Simulation summary

Task: estimate the r2SCAN+rVV10 result for Si-Ca-O glass (cation ratio Si:Ca = 58:42) (remark: a learned potential made the glass).
Answer: dielectric constant (electronic part) 2.61 and static dielectric constant 8.17

Task: estimate the r2SCAN result for intermetallic ScMgZrAl (F4̄3m).
Answer: V/N 20.4 Å³ per atom